Formula & Space group & Theory & Theoretical VBM–CBM gap [eV] \\
\hline
CdZn7Se8 & P3m1, #156 & r²SCAN-L & 1.24 \\